Computed values

olivine-type Mg$_{2}$SnS$_{4}$ by r²SCAN => conventional cell volume (28 atoms) 610.1 Å³
Al$_{2}$NP (Pmc2$_{1}$) by GGA-PBEsol => conventional cell volume 117.7 Å³, number of atoms in the cell 8
D022 VPt3 (I4/mmm) by r²SCAN => conventional cell volume (Z = 2) 118.8 Å³, volume per atom 14.85 Å³
ZnHg4Te5 (R3m) by PET-MAD-S 1.6 (machine-learned potential) => conventional cell volume (hexagonal axes) 1023 Å³, number of atoms in the cell 30
Ga4As3Sb (I-42m) by PET-OMAD-S (machine-learned potential) => conventional cell volume 385.0 Å³, number of formula units Z 2, volume per atom 24.06 Å³
C12H8AgN5Se3 (C2) by r2SCAN+D3(BJ) => conventional cell volume (Z = 2) 743.6 Å³
BeCu$_{2}$GeS$_{4}$ (I-4) by GGA-PBEsol => conventional cell volume 268.3 Å³, number of formula units Z 2
ScCuIn2 (I4/mmm) by r2SCAN+rVV10 => conventional cell volume 305.9 Å³, number of formula units Z 4
Sc$_{2}$ZrPt$_{3}$ (Immm) by SOGGA11 => conventional cell volume (12 atoms) 228.5 Å³
MgRu$_{3}$Sb$_{3}$ (P-6m2) by r2SCAN+rVV10 => conventional cell volume 128.0 Å³, number of formula units Z 1
LiTh$_{2}$CCl$_{2}$ (P-3m1) by r²SCAN => conventional cell volume (Z = 1) 122.5 Å³
GaBAsBi (R3m) by r2SCAN+rVV10 => conventional cell volume (hexagonal axes, Z = 3) 249.7 Å³